Simulation summary

| crystal | symmetry | case | functional | strain normal to the (0001) plane [%] |
|---|---|---|---|---|
| Na<sub>2</sub>BePbP<sub>2</sub> | P3m1, no. 156 | biaxially strained by -2% in the (0001) plane | DFT-HSE06 | 0.730 |
| LuAl<sub>2</sub>Si<sub>2</sub> | P-3m1, no. 164 | biaxially strained by -1.6% in the (0001) plane | DFT-r2SCAN | 1.192 |